Simulation summary

When TaNbIr6 [Fm-3m] is calculated with PET-OMAD-S (machine-learned potential), the cell volume per atom is 14.6 Å³ per atom.